DFT results

We ran r2SCAN+rVV10 on La4AsSe2S (P2/m) and found that its E_f is -2.24 eV/atom.

When Sm(NH2SO3)3·H2O (P-1, #2) is calculated with r2SCAN+rVV10, the elastic stiffness constant C44 is 14.1 GPa, the elastic stiffness constant C55 is 24.0 GPa, the elastic stiffness constant C66 is 14.2 GPa, the elastic stiffness constant C14 is 0.8 GPa, the elastic stiffness constant C15 is -5.2 GPa and the elastic stiffness constant C16 is -4.6 GPa.

When CoGaTeO6 (P42nm) (at 300 K) is calculated with r2SCAN+U, the a-axis lattice thermal conductivity is 28 W/m-K, the κ_L,b is 28 W/m-K and the κ_L along c is 35 W/m-K.

When electron transport in x-dicalcium silicate (P21/c, #14) is calculated with HSE06 with spin–orbit coupling, the absolute Seebeck coefficient S(T = 600 K) at doping level N = 1e+18 cm⁻³ is -495 μV K⁻¹, the absolute Seebeck coefficient S(T = 600 K) at doping level N = 1e+19 cm⁻³ is -299 μV K⁻¹ and the absolute Seebeck coefficient S(T = 600 K) at doping level N = 1e+20 cm⁻³ is -127 μV K⁻¹.

When Fe8Pt (I4/mmm, #139) is calculated with r²SCAN, the density of states at the Fermi energy including spin-orbit interaction is 0.42 per eV per atom and the atomisation energy per atom including spin-orbit effects is 4.77 eV/atom.

We ran GGA-PBEsol on Au2CuIn (I4/mmm, #139) and found that its E_f is -0.10 eV/atom.

We ran AM05 on AlSiCN (P3m1, #156) (-1.6% uniaxial strain along [11-20]) and found that its computed E_g is 3.08 eV.

We ran r²SCAN on Mn5As4 (I4/m, #87) and found that its mean atoms-in-molecules (AIM) charge on Mn is 0.77 e and its mean atoms-in-molecules (AIM) charge on As is -0.96 e.